Computed values

chalcopyrite MgSiAs2 (space group I-42d), temperature: 300, mass of: As, mass: 31.0 by Boltzmann equation in the hybrid HSE06, with As's mass set to 31 → relative coherence contribution to the lattice thermal conductivity at 300 K (BTE, HSE06, mass of one element modified) 0.99 %, four-phonon scattering fraction for heat-carrying phonons at 300 K (BTE, HSE06, one element's mass changed) 8.5 %, phonon mean free path at 50% cumulative lattice thermal conductivity at 300 K (BTE, HSE06, one element's mass changed) 185.9 nm, a-axis lattice thermal conductivity at 300 K (BTE, HSE06, atomic mass of one element modified) 21.40 W/(m·K), b-axis lattice thermal conductivity κ_lat at 300 K with mass substitution on one element (HSE06, phonon BTE) 21.40 W/(m·K), c-axis κ_L at 300 K (HSE06, phonon BTE, one element's mass modified) 21.25 W/(m·K)
orthorhombic GaSn (space group Pmmn, #59) by r²SCAN → ε_2 at 0.5 eV excluding the intraband (Drude) term 82, ε_2 at 0.75 eV excluding the intraband (Drude) term 60, ε_2 at 1 eV excluding the intraband (Drude) term 48, ε_2 at 1.25 eV excluding the intraband (Drude) term 59, ε_2 at 1.5 eV excluding the intraband (Drude) term 68, ε_2 at 2 eV excluding the intraband (Drude) term 34
monoclinic ordered CaHf0.5Zr0.5O3 (space group P21/c, #14), lithium at the calcium position by r²SCAN with HSE06 band edges → emission FWHM at 300 K for electron capture in charge state 0 0.69 eV
hexagonal NbRh6Sc (space group P-6m2, #187) by r²SCAN → EFG tensor eigenvalue V_zz for Sc -0.29 ×10²¹ V/m², asymmetry parameter η of the Sc EFG tensor 0.00, Sc quadrupolar coupling magnitude 1.57 MHz, highest pure quadrupole resonance frequency of scandium 0.336 MHz, EFG tensor eigenvalue V_zz for Nb -0.69 ×10²¹ V/m², asymmetry parameter η of the Nb EFG tensor 0.00
tetragonal NbO6ScTa (space group P42nm, #102) by r²SCAN → average Bader charge of Sc 2.14 e, average Bader charge of Ta 3.04 e, average Bader charge of Nb 2.56 e, average Bader charge of O -1.29 e
triclinic As4HfNi3PdTiZr (space group P1, #1) by GGA-PBEsol → calculated highest occupied to lowest unoccupied eigenvalue gap 0.000 eV
orthorhombic Co2Ir3 (space group Cmmm, #65) by HSE → E_f -0.04 eV/atom
rhombohedral Mg3Ni2Sn2 (space group R-3m, #166) by r²SCAN → bulk elastic modulus 77 GPa
rhombohedral Co2Ga5Mn (space group R-3m, #166) by r²SCAN → maximum local magnetic moment 3.42 μB, saturation magnetization 0.16 T, abs(P(E_F)) 28 %, FM stabilisation energy against the most favourable competing order 22 meV per magnetic atom
ReCl3 (space group R-3m), on the r2SCAN+rVV10 structure by RPA → E_f -0.73 eV/atom; vs observed: formation enthalpy = -264 kJ/mol, or -0.684 eV/atom (298 K)
cubic CTa, dilute Ag solute by r²SCAN (remark: it replaces Ta; with a chemical potential of -1.38 eV for the replaced atom) → dissolution energy from the elemental solute 4.13 eV
Zn2Hg4Se3S3 (space group P1) by Stillinger-Weber (force field) → bulk elastic modulus 66 GPa
monoclinic Al2As8BiIn8Sb (space group Pm, #6) by N12 (remark: doubtful: it includes the strain energy of another functional's geometry) → E_f -0.11 eV/atom
triclinic FrS4Sb2 (space group P-1, #2) by r²SCAN+rVV10 → smallest sulfur–sulfur separation d_min 2.09 angstrom, shortest Sb–S bond length 2.43 angstrom, shortest Fr–S bond length 3.51 angstrom
orthorhombic AuI5K2O15 (space group Cmc21, #36) by r²SCAN → splitting of the top two valence bands 0.00 eV
monoclinic Cu2HgSe3SnTe (space group Cm, #8) by r²SCAN+rVV10 → spectral bandwidth of optical hyperbolicity 0.00 eV, CIELAB chroma C*_ab 2, CIELAB lightness 62, redness (a*) -1, color coordinate b* 2, solar absorptance α_s (flat surface) 66 %
monoclinic AtO7Sr3 (space group Cm, #8) by HSE → calculated minimum direct band gap 2.24 eV, calculated E_g (with SOC) 2.16 eV
tetragonal As3La2Rh4Y (space group P-4m2, #115) by r²SCAN → L* 75, colour parameter a* -2, CIELAB yellow-blue coordinate b* 0.00, CIELAB chroma 2
tetragonal Cs3PaTe8 (space group I-42m, #121) by r²SCAN+rVV10 → splitting of the top two valence bands 0.34 eV
tetragonal AlMoO9P2 (space group P4/ncc, #130) by r²SCAN+U → d ln μ/d ln V of the magnetic moment μ 0.08, B 31.7 GPa
monoclinic Cr2K2Se6Si (space group C2/m, #12) by r²SCAN+rVV10 → E(VB) − E(VB−1) in the spin channel of the valence-band maximum 0.00 eV
orthorhombic Al3CaLaO7 (space group Cmm2, #35) by r²SCAN (remark: signs depend on the cell's orientation) → EO coefficient r51 -0.49 pm/V, EO coefficient r42 0.36 pm/V, EO coefficient r23 0.18 pm/V, EO coefficient r33 0.07 pm/V, EO coefficient r13 -0.06 pm/V
rhombohedral Al12IrMg16 (space group R3m, #160) by r²SCAN → DOS(E_F) (with SOC) 0.32 per eV per atom, atomisation energy per atom including spin-orbit effects 2.71 eV/atom
triclinic La5Mo2O12Y (space group P1, #1) by HSE (remark: not the ground state) → calculated band gap E_g 2.53 eV
trigonal Ca8Li2O9 (space group P-3m1, #164) by r²SCAN → mean atomic volume 12.9 Å³ per atom
1T'-MoTe2(001)/orthorhombic MoO3(100) stack by r²SCAN+rVV10 with HSE06 band edges (remark: this method failed a lab check: a barrier's change between two metals on one substrate) → n-type Schottky barrier 0.30 eV, p-type Schottky barrier 2.91 eV
tetragonal B2CCeNi2 (space group I4/mmm, #139) by r²SCAN → ε_2 at 3 eV excluding the intraband (Drude) term 10, ε_2 at 5 eV excluding the intraband (Drude) term 6.1
tetragonal Ru5Ti4Y (space group P4/mmm, #123) by r²SCAN → E_f -0.70 eV/atom
triclinic Cs2Np3O14Se2 (space group P-1, #2) by r²SCAN shifted to the HSE06 gap → E_onset (direct absorption, α = 1/μm) 3.75 eV, calculated absorption onset energy minus bandgap 0.33 eV, E_onset (direct absorption, α = 10/μm) 4.57 eV, absorption coefficient at 589 nm from direct transitions 0.00 per μm, theoretical maximum power conversion efficiency of a 0.5 μm thick solar cell from direct absorption 0.8 %
triclinic ordered Ba0.5Sr0.25Ca0.25Se0.75S0.25 (space group P1, #1) by r²SCAN+rVV10 → calculated band gap E_g 2.32 eV
cubic CuIr4Ti (space group F-43m, #216) by MACE-MPA-0 (machine-learned potential) → bulk elastic modulus 223 GPa
LaCo4Cu (space group P-6m2) by r²SCAN+SOC → MCA constant 1.67 MJ/m³, magnetic anisotropy ΔE 0.23 meV per magnetic atom, anisotropy field 5.4 T, magnetic hardness parameter 1.86, theoretical (BH)_max 120 kJ/m³, μ₀M_spin 0.78 T